Formula  Symmetry  Theory  Remark  Magnetic moment [μB per formula unit]
tetragonal Sr3Ta2O7  I4/mmm  PBEsol  -  0.00
Mg2AsI6F  P-1  HSE06  -  0.00
orthorhombic PdNi2  Fmmm  PBEsol  another spin order may be lower  1.58
double perovskite Ba2LuRuO6  -  revPBE  not the ground state  3.00